Simulation summary

- YS2 (space group C2/m): DFT-r2SCAN low-frequency dielectric constant 11.2
- strontium aluminum osmium oxide (SrAlOsO$_6$) (space group P312, no. 149), Mössbauer signal from 189Os nuclei: DFT-r2SCAN Os IS (vs. 189Ir source) -1.90 mm/s
- silver cadmium palladium fluoride (Ag$_2$CdPdF$_6$) (space group C2/m, no. 12): DFT-r2SCAN average net Bader charge per Ag atom 0.78 e, average net Bader charge per Cd atom 1.50 e, average net Bader charge per Pd atom 1.10 e, average net Bader charge per F atom -0.69 e
- intermetallic CoNiCu$_6$ (space group Cmmm, no. 65): DFT-HSE06 electronic density of states near the Fermi level (within about 0.2 eV) 0.237 states/eV per atom, spin polarization near E$_F$ -2.88 %, largest local spin magnetic moment μ$_{spin}$ 2.195 Bohr magnetons
- intermetallic Sc$_2$RuIr, (110)-oriented film, thickness of about 9 Å, with substitution of the outermost Ir by Pt: DFT-r2SCAN work function φ 4.20 eV
- wurtzstannite Cu$_2$HgGeS$_4$, V$_\text{Ge}$ defect: r2SCAN with HSE06 band edges (remark: further charges may be stable) emission bandwidth at 300 K for hole capture by a center of charge +1 0.25 eV
- Heusler Pd$_2$ZrIn, with r2SCAN cell and atomic positions: RPA (remark: from hcp Zr and fcc In) formation enthalpy -0.77 eV atom⁻¹
- gold palladium antimonide (AuPd$_4$Sb) (space group R$\bar{3}$m, no. 166): r2SCAN+SOC computed band gap 0.00 eV
- α-SnS (space group Pnma): HSE06 + spin-orbit coupling intrinsic electrical conductivity divided by the relaxation time at 600 K 0.0076 ×10¹⁸ per Ω m s, intrinsic electrical conductivity divided by the relaxation time at 900 K 0.11 ×10¹⁸ per Ω m s
- cesium sodium cadmium bromide (Cs$_3$Na$_3$CdBr$_8$) (space group R$\bar{3}$m, no. 166): r2SCAN+rVV10 VB1–VB2 splitting 0.00 eV
- Hf$_3$Sn$_3$S$_2$Se$_{10}$ (space group Cm, no. 8): EV93 electronic density of states near the Fermi level (within about 0.4 eV) 0.202 states/eV per atom
- ZnTa2O6 (space group Pbcn), neutral Zn vacancy, Zn-rich: DFT-r2SCAN E$_f$ (unrelaxed) 7.90 eV